First-principles data

HSE06+D3 predicts that As1 Bi3 Te6 [No. 160] has a conventional cell volume (hexagonal axes) of 919.5 Å³ and a number of formula units Z of 3.
r2SCAN predicts that In5Sb2PS3 [Pmm2] has a cell volume of 345.0 Å³ and a number of formula units Z of 1.
r²SCAN+rVV10 predicts that C13H12Br2N2OZn [No. 2] has a unit cell volume of 708.7 Å³ and a number of atoms in the cell of 62.
r²SCAN+rVV10 gives Pb2PtBr8 (lead platinum bromide) [No. 12] a unit cell volume of 706.6 Å³ and a number of atoms in the cell of 22.
MACE-MPA-0 (machine-learned potential) gives TiPt6Pd [P4/mmm] a volume of the conventional unit cell of 123.6 Å³ and a number of atoms in the cell of 8.
r²SCAN+rVV10 predicts that CdRuBr6 [C2] has a volume of the conventional unit cell of 460.8 Å³, a number of formula units Z of 2 and a volume per atom of 28.80 Å³.
WC gives wurtzite ZnSe a cell volume V of 91.88 Å³, a number of formula units Z of 2 and a volume per atom of 22.97 Å³.
rVV10 gives RhBr3 [C2/m] a volume of the conventional unit cell (Z = 4) of 425.0 Å³.